Calculated properties

BaSrO2 (space group P4/mmm)
functional: DFT-PBE
remark: doubtful: it includes the strain energy of another functional's geometry
energy of mixing from SrO and BaO in the Fm-3m structure: 44.63 meV/atom